compound, symmetry, system, method, remark, result, observed
triclinic Pb2ZnBeSb3P, No. 1, -, DFT-r2SCAN, -, energy of formation 0.0 eV per atom, -
LaCO, C2/m, "(010) surface, 4.0 Å film", HSE06+D3(BJ), -, surface ionization energy 5.8 eV, -
orthorhombic Ba3ScCO3F7, No. 63, -, DFT-HSE06, -, calculated band gap 7.2 eV, -
cassiterite (SnO2), -, (110)-oriented surface, DFT-r2SCAN, -, surface ionization energy 7.7 eV, SnO2 (P42/mnm): surface ionisation energy = 8.6 eV
triclinic NiCoPd2Sb8, No. 2, "(001) biaxial strain, ε = +1.5%", DFT-r2SCAN, -, "density of states within about 0.4 eV of the Fermi level 0.435 states/eV per atom; energy relative to the unstrained cell 5.698 meV/atom; mean in-plane stress, positive in tension 2.482 GPa", -
tetragonal PdFe3, No. 123, -, DFT-r2SCAN, -, log moment slope with log volume 0.39; hydrostatic bulk modulus 175 GPa, -
rhombohedral RuFe3Nb2, No. 166, -, DFT-r2SCAN, -, energy of formation -0.1 eV per atom, -
BaNi4Si12, Im-3, -, DFT-r2SCAN, -, density 4.36 g/cm³, -
Ta3NbC, C2/m, "(110) surface, 6.3 Å film", DFT-HSE06, -, work function 3.5 eV, -
CrVO4-type InPO4, Cmcm, "N on O's site, site 8g at 0.24 0.47 0.25", r2SCAN with HSE06 band edges, -, zero phonon line (hole capture at charge -1) 2.33 eV; relaxation energy (hole capture at charge -1) 1.20 eV; mean phonon energy (hole capture at charge -1) 71 meV; lower bound on the Huang Rhys factor (hole capture at charge -1) 16.9; classical barrier to nonradiative capture (hole capture at charge -1) 0.27 eV; emission peak if radiative (hole capture at charge -1) 1.13 eV, -
Pm-3m PaIr3(100) on P4/nmm LaOBr(001), -, -, r2SCAN+rVV10, this method failed a lab check: work of separation, work of separation 0.929 J/m², -
monoclinic Al2AuPd8, No. 12, -, DFT-r2SCAN, -, field gradient Vzz (Al) -0.91 ×10²¹ V/m²; field gradient's asymmetry (Al) 0.95; quadrupole coupling size (Al) 3.22 MHz; highest NQR line (Al) 0.860 MHz, -
SrAu2Ga2Sn, P-3m1, -, DFT-r2SCAN, -, volume 23 Å³ per atom, -
BiInO3, Pnma, -, DFT-r2SCAN, -, shear modulus 60 GPa; Young's modulus 159 GPa, -
monoclinic Ir3Ba2O8, No. 12, -, PBEsol+DMFT at 600 K, -, "magnetic ions' share of the states at the poorer edge of the gap by DMFT, taken as 0 if there is no gap or a wide band sets it 0.00 %", -
monoclinic Co2Tl2KF7, No. 5, -, r2SCAN+U, -, energy of formation -2.4 eV per atom, -
monoclinic In4Mg8CuLi3S16, No. 8, -, DFT-r2SCAN, -, shear modulus 20 GPa; Young's modulus 54 GPa, -
Ca4Te2SeS, P2/m, -, HSE06 with spin–orbit coupling, -, "undoped Seebeck coefficient (best conducting, 900 K) -108 μV/K; undoped Seebeck coefficient (second, 900 K) -146 μV/K; undoped Seebeck coefficient (third, 900 K) -761 μV/K", -
bcc Sr, -, "(111) biaxial strain, ε = -0.75%", optB88-vdW, -, "density of states within about 0.2 eV of the Fermi level 1.032 states/eV per atom; mean Fermi velocity 3.122 10⁵ m/s; energy relative to the unstrained cell 0.627 meV/atom; mean in-plane stress, positive in tension -0.255 GPa", -
TaPt2Cu, Pmmn, -, DFT-r2SCAN, -, unscreened plasma energy of free electrons 4.32 eV; least unscreened plasma energy over polarisations 3.99 eV; lowest plasmon 14.19 eV; sunlight absorbed by an opaque piece 46 %; daylight through a 10 nm film 18 %; width of hyperbolic range 0.00 eV, -
monoclinic PbNiNa2O4, No. 10, "neutral H interstitial, 32-atom host supercell", DFT-PBEsol, "doubtful: the moment doesn't fit the electron count, so bands are partly filled on this k-mesh", net spin moment of the cell 7.832 μB; largest spin moment on one atom 1.550 μB, -
tetragonal MoW2Ta2, No. 107, "+3% [100] uniaxial strain, lateral dimensions fixed", DFT-r2SCAN, -, lowest optical phonon at the zone centre (negative if imaginary) 89.34 cm⁻¹, -
monoclinic IrSnS, No. 14, -, DFT-r2SCAN, -, "electrons per atom (filled shells, S 3p) 4.5; band centre from the valence band top (filled shells, S 3p) -4.67 eV", -
cubic AlZrAu2, No. 225, "(111)-oriented surface, half a plane of Au termination above Al", DFT-r2SCAN, -, work function 4.4 eV, -
pyroxene MnNaGe2O6, -, -, r2SCAN+U and HSE06, -, electronic permittivity 3.54; ionic permittivity 5.50; refractive index 1.88; birefringence 0.132; reflectance below the gap 0.093; electronic polarisability 12.7 Å³ per formula unit, -
monoclinic FeK3O3, No. 12, calculated at 300 K, r2SCAN+U, -, frequency below which heat is carried (50%) 48 cm-1; frequency below which heat is carried (90%) 238 cm-1, -
rhombohedral ordered Cd0.25Zn0.75Te, No. 160, +3% [11-20] uniaxial strain, DFT-PBEsol, doubtful, static permittivity 12, -
KP5, Pmc21, -, r2SCAN+rVV10, -, electron density of states mass 1.0 m_e; effective density of conduction states at 300 K 2.6e+19 per cm³; distance to the next conduction band 0.55 eV; hole mass 2.4 m_e; hole density of states mass 3.0 m_e; effective density of valence states at 300 K 1.3e+20 per cm³, -
monoclinic BiInSr2O6, No. 12, -, r2SCAN+D3(BJ), doubtful, hole mass (harmonic mean over directions) 0.853 m_e, -
tetragonal Be3ZnO4, No. 121, conduction-band electrons, HSE06 with spin–orbit coupling, -, Seebeck coefficient at 300 K (doping 1e+18 per cm³) -391 μV/K; Seebeck coefficient at 300 K (doping 1e+19 per cm³) -201 μV/K; Seebeck coefficient at 300 K (doping 1e+20 per cm³) -62 μV/K, -
hexagonal Na2O2, No. 189, -, DFT-r2SCAN, -, vibrational free energy (50 K) 54 meV/atom; vibrational free energy (100 K) 53 meV/atom; vibrational free energy (200 K) 43 meV/atom; vibrational free energy (298 K) 24 meV/atom; vibrational free energy (600 K) -73 meV/atom; vibrational free energy (1000 K) -258 meV/atom, -
cubic GaCo6Sc12, No. 204, -, DFT-r2SCAN, -, "electrons per atom (filled shells, Sc 3d) 1.9; band centre from the Fermi level (filled shells, Sc 3d) -1.43 eV; electrons per atom (filled shells, Co 3d) 8.0; band centre from the Fermi level (filled shells, Co 3d) -1.90 eV; electrons per atom (filled shells, Ga 4s) 1.3; band centre from the Fermi level (filled shells, Ga 4s) -6.09 eV", -